DFT results

When YSc2In9 (P4/mmm, no. 123) is calculated with r2SCAN, the elastic constant C11 is 101 GPa, the elastic constant C12 is 44.4 GPa, the elastic constant C13 is 43.5 GPa, the elastic constant C33 is 101 GPa, the elastic constant C44 is 24.2 GPa and the elastic constant C66 is 24.3 GPa.

When ZnVP2O7 (P21/c, no. 14) is calculated with r²SCAN+U, the elastic constant C11 is 237 GPa, the elastic constant C12 is 115 GPa, the elastic constant C13 is 80.1 GPa, the elastic constant C22 is 222 GPa, the elastic constant C23 is 72.5 GPa and the elastic constant C33 is 193 GPa.

When BaPtCuAl5 (Imm2, no. 44) is calculated with r2SCAN, the elastic constant C44 is 51.2 GPa, the elastic constant C55 is 54.8 GPa and the elastic constant C66 is 73.4 GPa.

We ran r2SCAN on Y2MgZrO6 (P21/c, no. 14) and found that its elastic constant C11 is 286 GPa, its elastic constant C12 is 116 GPa, its elastic constant C13 is 100 GPa, its elastic constant C22 is 323 GPa, its elastic constant C23 is 120 GPa and its elastic constant C33 is 186 GPa.

We ran r2SCAN on Sr3PtIn (C2/m) and found that its elastic constant C11 is 47.2 GPa, its elastic constant C12 is 21.2 GPa, its elastic constant C13 is 15.7 GPa, its elastic constant C22 is 36.9 GPa, its elastic constant C23 is 26.1 GPa and its elastic constant C33 is 46.3 GPa.

When BiNiTe (P3m1, no. 156) is calculated with r²SCAN+rVV10, the elastic constant C11 is 107 GPa, the elastic constant C12 is 39.3 GPa, the elastic constant C13 is 33.3 GPa, the elastic constant C33 is 59.6 GPa, the elastic constant C44 is 12.8 GPa and the elastic constant C14 is -6.7 GPa.

When CrNi12Ga3 (P4/mmm) is calculated with r2SCAN, the elastic constant C11 is 282 GPa, the elastic constant C12 is 161 GPa, the elastic constant C13 is 164 GPa, the elastic constant C33 is 277 GPa, the elastic constant C44 is 134 GPa and the elastic constant C66 is 133 GPa.

When CdAs2 (P21/c, no. 14) is calculated with r²SCAN+rVV10, the elastic constant C44 is 11.9 GPa, the elastic constant C55 is 23.9 GPa, the elastic constant C66 is 28.5 GPa, the elastic constant C15 is -1.4 GPa, the elastic constant C25 is 4.4 GPa and the elastic constant C35 is 0.9 GPa.